Simulation summary

formula & space group & functional & result \\
\hline
Sr2Cu4Ga3Ge & P-4m2 & r²SCAN & Sr 4d partial density of states at the Fermi level per eV per Sr atom 0.46; Cu 3d partial density of states at the Fermi level per eV per Cu atom 0.12; Ga 4s partial density of states at the Fermi level per eV per Ga atom 0.060; Ga 4p partial density of states at the Fermi level per eV per Ga atom 0.59; Ge 4s partial density of states at the Fermi level per eV per Ge atom 0.051; Ge 4p partial density of states at the Fermi level per eV per Ge atom 0.35 \\
Sr6RhAu2 & P21/c & r²SCAN & Sr 4d partial density of states at the Fermi level per eV per Sr atom 0.50; Rh 4d partial density of states at the Fermi level per eV per Rh atom 0.13; Au 5d partial density of states at the Fermi level per eV per Au atom 0.022 \\
CeTcPH & P4/nmm & r²SCAN & Ce 5d partial density of states at the Fermi level per eV per Ce atom 0.36; Ce 4f partial density of states at the Fermi level per eV per Ce atom 1.44; Tc 4d partial density of states at the Fermi level per eV per Tc atom 0.76; P 3p partial density of states at the Fermi level per eV per P atom 0.095; H 1s partial density of states at the Fermi level per eV per H atom 0.014 \\
HfAgGa & P$\bar{6}$m2 & r²SCAN & Hf 5d partial density of states at the Fermi level per eV per Hf atom 1.01; Ag 4d partial density of states at the Fermi level per eV per Ag atom 0.072; Ga 4s partial density of states at the Fermi level per eV per Ga atom 0.009; Ga 4p partial density of states at the Fermi level per eV per Ga atom 0.20 \\
Au$_{6}$GaAl$_{2}$ & C2/c & r²SCAN & Au 5d partial density of states at the Fermi level per eV per Au atom 0.081; Ga 4s partial density of states at the Fermi level per eV per Ga atom 0.10; Ga 4p partial density of states at the Fermi level per eV per Ga atom 0.40; Al 3p partial density of states at the Fermi level per eV per Al atom 0.38 \\
TiPd$_{4}$Zn$_{3}$ & I4/mmm & r²SCAN & Ti 3d partial density of states at the Fermi level per eV per Ti atom 0.94; Pd 4d partial density of states at the Fermi level per eV per Pd atom 0.13; Zn 3d partial density of states at the Fermi level per eV per Zn atom 0.004 \\
Y$_{3}$Ru$_{2}$Zn$_{3}$ & Cmcm & r²SCAN & Y 4d partial density of states at the Fermi level per eV per Y atom 0.70; Ru 4d partial density of states at the Fermi level per eV per Ru atom 0.60; Zn 3d partial density of states at the Fermi level per eV per Zn atom 0.014 \\
Zr$_{2}$CoCu & P4/mmm & r²SCAN & Zr 4d partial density of states at the Fermi level per eV per Zr atom 0.92; Co 3d partial density of states at the Fermi level per eV per Co atom 0.24; Cu 3d partial density of states at the Fermi level per eV per Cu atom 0.17 \\
FeGeAsO & Pmc2$_{1}$ & r²SCAN & Fe 3d partial density of states at the Fermi level per eV per Fe atom 0.57; Ge 4s partial density of states at the Fermi level per eV per Ge atom 0.089; Ge 4p partial density of states at the Fermi level per eV per Ge atom 0.17; As 4s partial density of states at the Fermi level per eV per As atom 0.010; As 4p partial density of states at the Fermi level per eV per As atom 0.13; O 2p partial density of states at the Fermi level per eV per O atom 0.075 \\
Ca16Mg12Al & Cm & r²SCAN & Ca 3d partial density of states at the Fermi level per eV per Ca atom 0.77; Al 3p partial density of states at the Fermi level per eV per Al atom 0.68 \\
MgPd$_{2}$Cu$_{2}$ & C2/m & r²SCAN & Pd 4d partial density of states at the Fermi level per eV per Pd atom 0.25; Cu 3d partial density of states at the Fermi level per eV per Cu atom 0.11 \\
Cu4TeSe5 & Pmmn & r²SCAN & Cu 3d partial density of states at the Fermi level per eV per Cu atom 0.44; Te 5s partial density of states at the Fermi level per eV per Te atom 0.011; Te 5p partial density of states at the Fermi level per eV per Te atom 1.06; Se 4p partial density of states at the Fermi level per eV per Se atom 0.65 \\